Ag(001) on Zr-ended Zr2SnC(0001) (211 MAX structure) by r²SCAN+rVV10 => ideal work of separation 3.26 J/m^2, adhesion energy Wad (capped at twice the metal's surface energy) 2.59 J/m^2, Young's contact angle 0 degrees, interface distance d_int 2.41 Å
Ba₂Bi₂O₅ (100) covered by SrCO₃ (001) by r²SCAN+rVV10 => ideal work of separation 0.446 J/m^2, closest atomic contact across the interface 2.40 Å, interface dipole -0.368 eV
Pnma Ni3B(011) on R-3m RbTmO2(10-14) by r²SCAN+rVV10 (remark: this method failed a lab check: work of separation) => ideal work of separation 1.59 J/m^2
P-4m2 AlInAs2(100) [zincblende (110)] on F-43m GaAs(110) by r²SCAN+rVV10 => work of separation W_sep 1.78 J/m^2, minimum atom–atom separation across the interface 2.43 Å, interface dipole 0.01 eV